Calculated properties

Pd(111) on TiO2(001) (anatase structure) by r²SCAN+rVV10 (remark: this method failed a lab check: a work of adhesion's change between two substrates) -> interfacial cleavage energy 1.35 J m⁻², adhesion energy W_ad (capped at twice the metal's surface energy) 1.35 J m⁻², Young contact angle θ_Y 107 deg
SmRh(110) grown on Sr2SnS4(010) by r²SCAN+rVV10 (remark: this method failed a lab check: work of separation) -> work of separation (WoS) 2.15 J m⁻²